Simulation summary

compound	symmetry	system	functional	result
InSnBr3	R-3	-	r²SCAN+rVV10	field gradient Vzz (Br) 17.8 ×10²¹ V/m²; field gradient's asymmetry (Br) 0.39; quadrupole coupling size (Br) 133 MHz; highest NQR line (Br) 68.2 MHz
NbAu2	I4/mmm	-	r2SCAN meta-GGA	formation energy -0.16 eV/atom
Ta4AlC2As	P-6m2	-	r2SCAN meta-GGA	resistivity times mean free path along worst axis 62.4 ×10⁻¹⁶ Ω m²
HfSe2	R-3m	2D form, 2 layers	rVV10	cleavage energy 0.37 J/m2
ordered SrSn0.5Ge0.5(10-1) surface	P21/m	terminated by 2 Sr over SnGe	r2SCAN meta-GGA	tensile surface stress averaged over directions 0.6 N/m
NiPt7Cu4	P-3m1	-	r2SCAN meta-GGA	calculated band gap 0.00 eV
NiTa2O6(100) surface	P42/mnm	terminated by 3 O over NiTa2	r²SCAN+U	outer atoms move out from slab middle (O) 0.07 Å
CuScSe2	C2/m	-	HSE06 hybrid DFT	calculated band gap 1.47 eV